DFT results

LaGa₂Al₂ (No. 139)
functional: r2SCAN
mean on-site interatomic force constant (IFC) for La: 83 N/m
mean on-site interatomic force constant (IFC) for Ga: 107 N/m
mean on-site interatomic force constant (IFC) for Al: 87 N/m

MgZnSe₂ (No. 62)
functional: r²SCAN+rVV10
mean on-site interatomic force constant (IFC) for Mg: 100 N/m
mean on-site interatomic force constant (IFC) for Zn: 96 N/m
mean on-site interatomic force constant (IFC) for Se: 119 N/m